Calculated properties

Within r2SCAN, CaLaY4 (C2/m) is found to have a highest spin moment in any atom-centred sphere of 0.24 μ_B.